First-principles data

r2SCAN run on Hf₂CoRh (space group P4/mmm) finished: interband contribution to ε_2 at 3 eV = 16, interband contribution to ε_2 at 5 eV = 13
r2SCAN run on HfZrSnC (space group P-3m1) finished: interband contribution to ε_2 at 0.5 eV = 21, interband contribution to ε_2 at 0.75 eV = 27, interband contribution to ε_2 at 1 eV = 23, interband contribution to ε_2 at 1.25 eV = 18, interband contribution to ε_2 at 1.5 eV = 17, interband contribution to ε_2 at 2 eV = 16
r2SCAN run on Pt₆Cu₅Ga (space group Immm) finished: interband contribution to ε_2 at 0.5 eV = 46, interband contribution to ε_2 at 0.75 eV = 35, interband contribution to ε_2 at 1 eV = 28, interband contribution to ε_2 at 1.25 eV = 24, interband contribution to ε_2 at 1.5 eV = 19, interband contribution to ε_2 at 2 eV = 15
r2SCAN run on Ba2MgIn4Al3 (space group P-4m2) finished: interband contribution to ε_2 at 0.5 eV = 42, interband contribution to ε_2 at 0.75 eV = 28, interband contribution to ε_2 at 1 eV = 25, interband contribution to ε_2 at 1.25 eV = 22, interband contribution to ε_2 at 1.5 eV = 25, interband contribution to ε_2 at 2 eV = 27
r2SCAN run on Mg14ZrAl (space group Amm2) finished: interband contribution to ε_2 at 0.5 eV = 149, interband contribution to ε_2 at 0.75 eV = 93, interband contribution to ε_2 at 1 eV = 61, interband contribution to ε_2 at 1.25 eV = 51, interband contribution to ε_2 at 1.5 eV = 36, interband contribution to ε_2 at 2 eV = 19
r2SCAN run on YCoBN (space group P4/nmm) finished: interband contribution to ε_2 at 0.5 eV = 15, interband contribution to ε_2 at 0.75 eV = 20, interband contribution to ε_2 at 1 eV = 29, interband contribution to ε_2 at 1.25 eV = 26, interband contribution to ε_2 at 1.5 eV = 17, interband contribution to ε_2 at 2 eV = 12
r2SCAN run on Mg₄CuAu₅ (space group P4/mmm) finished: interband contribution to ε_2 at 0.5 eV = 82, interband contribution to ε_2 at 0.75 eV = 35, interband contribution to ε_2 at 1 eV = 29, interband contribution to ε_2 at 1.25 eV = 27, interband contribution to ε_2 at 1.5 eV = 24, interband contribution to ε_2 at 2 eV = 9.8
r2SCAN run on ZrTiN (space group C2/m) finished: interband contribution to ε_2 at 3 eV = 12, interband contribution to ε_2 at 5 eV = 10
r2SCAN run on Ba₂MgPd₂ (space group C2/m) finished: interband contribution to ε_2 at 0.5 eV = 53, interband contribution to ε_2 at 0.75 eV = 38, interband contribution to ε_2 at 1 eV = 23, interband contribution to ε_2 at 1.25 eV = 21, interband contribution to ε_2 at 1.5 eV = 15, interband contribution to ε_2 at 2 eV = 12
r2SCAN run on ScPd₅Al (space group P4/mmm) finished: interband contribution to ε_2 at 0.5 eV = 26, interband contribution to ε_2 at 0.75 eV = 36, interband contribution to ε_2 at 1 eV = 20, interband contribution to ε_2 at 1.25 eV = 10, interband contribution to ε_2 at 1.5 eV = 13, interband contribution to ε_2 at 2 eV = 26
r2SCAN run on ZrPd5Zn (space group P4/mmm) finished: interband contribution to ε_2 at 0.5 eV = 27, interband contribution to ε_2 at 0.75 eV = 20, interband contribution to ε_2 at 1 eV = 13, interband contribution to ε_2 at 1.25 eV = 11, interband contribution to ε_2 at 1.5 eV = 10, interband contribution to ε_2 at 2 eV = 19
r2SCAN run on Ta₅MoMn₄ (space group P4/mmm) finished: interband contribution to ε_2 at 0.5 eV = 25, interband contribution to ε_2 at 0.75 eV = 22, interband contribution to ε_2 at 1 eV = 19, interband contribution to ε_2 at 1.25 eV = 25, interband contribution to ε_2 at 1.5 eV = 29, interband contribution to ε_2 at 2 eV = 36
r2SCAN run on Sr₂PtScO₆ (space group Fm3̄m) finished: interband contribution to ε_2 at 3 eV = 0.30, interband contribution to ε_2 at 5 eV = 2.8
r2SCAN run on Ta₆Mo₅Zn (space group Immm) finished: interband contribution to ε_2 at 0.5 eV = 98, interband contribution to ε_2 at 0.75 eV = 74, interband contribution to ε_2 at 1 eV = 52, interband contribution to ε_2 at 1.25 eV = 41, interband contribution to ε_2 at 1.5 eV = 34, interband contribution to ε_2 at 2 eV = 27
r2SCAN run on RhPd₂Pt (space group P6₃/mmc) finished: interband contribution to ε_2 at 0.5 eV = 201, interband contribution to ε_2 at 0.75 eV = 119, interband contribution to ε_2 at 1 eV = 67, interband contribution to ε_2 at 1.25 eV = 41, interband contribution to ε_2 at 1.5 eV = 31, interband contribution to ε_2 at 2 eV = 21
r2SCAN run on ZrMn₂Al₅ (space group I4/mmm) finished: interband contribution to ε_2 at 0.5 eV = 49, interband contribution to ε_2 at 0.75 eV = 31, interband contribution to ε_2 at 1 eV = 36, interband contribution to ε_2 at 1.25 eV = 34, interband contribution to ε_2 at 1.5 eV = 24, interband contribution to ε_2 at 2 eV = 24